Cs₃DyEr₂Se₆ in C2/m, #12 by r2SCAN+rVV10 shifted to the HSE06 gap => refractive index at 589 nm normal to the ab plane 2.36, b-axis refractive index at 589 nm 2.45, refractive index at 589 nm for light polarized along a 2.45
Ruddlesden-Popper Ba2PbO4 in I4/mmm by r2SCAN shifted to the HSE06 gap => ordinary refractive index at 589 nm 2.14, n (E ∥ c, λ = 589 nm) 2.24
PbPa₂Se₆ in P3̄1m, #162 by r2SCAN shifted to the HSE06 gap + spin-orbit coupling => ordinary refractive index at 589 nm 3.76, n (E ∥ c, λ = 589 nm) 3.34
HfVO₄ in P2/c, #13 by r2SCAN+U shifted to the HSE06 gap => b-axis refractive index at 589 nm 2.27, n(589 nm) at 12° from c 2.28, n(589 nm) at 18° from the a axis 2.42
TlPmMo₂O₈ in P4/nnc, #126 by r2SCAN shifted to the HSE06 gap => ordinary refractive index at 589 nm 2.14, n (E ∥ c, λ = 589 nm) 2.18
RbSmGeS₄ in P2₁/m, #11 by r2SCAN+rVV10 shifted to the HSE06 gap => n(589 nm) at 33° from c 2.24, b-axis refractive index at 589 nm 2.28, n(589 nm) at 14° from the a axis 2.35
SrPb₂Br₆ in R3̄m, #166 by r2SCAN+rVV10 shifted to the HSE06 gap => ordinary refractive index at 589 nm 2.16, n (E ∥ c, λ = 589 nm) 2.06
TbWO₄Br in P1̄, #2 by r2SCAN shifted to the HSE06 gap => refractive index for 589 nm light polarised at an angle of 11° to the b-axis 1.93, n(589 nm) at 15° from the a axis 2.01, refractive index at 589 nm normal to the ab plane 2.05
CsClF₂ in Pnnm, #58 by r2SCAN shifted to the HSE06 gap => refractive index at 589 nm for light polarized along a 1.66, b-axis refractive index at 589 nm 1.58, n (E ∥ c, λ = 589 nm) 1.43
CrSnSe₃ in R3̄, #148 by r2SCAN+rVV10 shifted to the HSE06 gap => ordinary refractive index at 589 nm 3.98, n (E ∥ c, λ = 589 nm) 3.86
CaPtO₃ in P6₃22, #182 by r2SCAN shifted to the HSE06 gap => ordinary refractive index at 589 nm 2.11, n (E ∥ c, λ = 589 nm) 2.42
PmPdSbO6 in P-31c by r2SCAN shifted to the HSE06 gap => ordinary refractive index at 589 nm 2.31, n (E ∥ c, λ = 589 nm) 2.16
Hf2ON2 in P1 by r2SCAN shifted to the HSE06 gap => n(589 nm) at 47° from the a axis 2.55, refractive index for 589 nm light polarised at an angle of 44° to the b-axis 2.58, n(589 nm) at 54° from the a axis 2.58
CsSrNpCl₆ in P3̄1c, #163 by r2SCAN+rVV10 shifted to the HSE06 gap => ordinary refractive index at 589 nm 1.62, n (E ∥ c, λ = 589 nm) 1.59
C28H20N2 in P-1 by r2SCAN+rVV10 shifted to the HSE06 gap => n(589 nm) at 51° from the a axis 1.73, refractive index for 589 nm light polarised at an angle of 47° to the b-axis 2.21, n(589 nm) at 35° from c 3.22
ZrMoO4 in I41/amd by r2SCAN+U shifted to the HSE06 gap => ordinary refractive index at 589 nm 2.52, n (E ∥ c, λ = 589 nm) 2.53
RbMn(PO4)2 in P-1 by r2SCAN+U shifted to the HSE06 gap => n(589 nm) at 28° from c 1.16, n(589 nm) at 14° from the a axis 2.02, refractive index for 589 nm light polarised at an angle of 39° to the b-axis 2.09
Ag8GeS6 in Pmn21 by r2SCAN shifted to the HSE06 gap => refractive index at 589 nm for light polarized along a 2.96, b-axis refractive index at 589 nm 2.88, n (E ∥ c, λ = 589 nm) 2.90
Ba₂SnS₄ in Ama2, #40 by r2SCAN+rVV10 shifted to the HSE06 gap => refractive index at 589 nm for light polarized along a 2.31, b-axis refractive index at 589 nm 2.26, n (E ∥ c, λ = 589 nm) 2.34
Tl3PbMn2Cl9 in P-3m1 by r2SCAN+U+rVV10 shifted to the HSE06 gap => ordinary refractive index at 589 nm 2.02, n (E ∥ c, λ = 589 nm) 2.05
CsRhP2S7 in C2 by r2SCAN+rVV10 shifted to the HSE06 gap => n(589 nm) at 3° from c 2.30, b-axis refractive index at 589 nm 2.58, refractive index at 589 nm nearly normal to the bc plane 2.65
C₁₈H₂₀N₂O₁₄S₂ in P1̄, #2 by r2SCAN+rVV10 shifted to the HSE06 gap => refractive index for 589 nm light polarised at an angle of 14° to the b-axis 1.62, n(589 nm) at 33° from the a axis 1.85, n(589 nm) at 31° from c 1.88
Tl₃In₂Br₅ in C2/m, #12 by r2SCAN+rVV10 shifted to the HSE06 gap => n(589 nm) at 9° from c 2.58, refractive index at 589 nm nearly normal to the bc plane 2.59, b-axis refractive index at 589 nm 2.60
C30H38N6O4 in P-1 by r2SCAN+rVV10 shifted to the HSE06 gap => n(589 nm) at 27° from the a axis 1.70, refractive index for 589 nm light polarised at an angle of 49° to the b-axis 1.73, refractive index for 589 nm light polarised at an angle of 42° to the b-axis 1.82